First-principles data

NbCaB4 (space group P6/mmm)
functional: r²SCAN
r2SCAN resistivity of a square wire of width 8 nm at 300 K: 25.4 μΩ cm